formula  space group  functional  total magnetic moment [μB per formula unit]
Sc10Sn3Te3  P-62m  r²SCAN  3.39